First-principles data

| Formula | Symmetry | Theory | Result |
|---|---|---|---|
| RbCdCl3 | P4/mbm | r2SCAN | magnetic moment 0.00 μB/formula unit |
| MgTi2O4 | R3m | r2SCAN | net magnetic moment 0.00 μB per formula unit |
| Cs2InBr5 | I4mm | r2SCAN+rVV10 | total magnetic moment 0.00 μB/formula unit |
| LiAu | F-43m | HSE06 | total magnetic moment per formula unit 0.00 μB |
| BaCa2H6 | P-62m | r2SCAN | net magnetic moment 0.00 μB per formula unit |
| Ni2InGa2 | P-3m1 | r2SCAN | total spin moment 0.00 μB/formula unit |
| Na3Sc4NbO6N2 | R-3m | r2SCAN+rVV10 | net magnetic moment 0.00 μB/formula unit |
| PbMnI4 | R-3m | r2SCAN+rVV10 | net magnetic moment 5.00 μB per formula unit |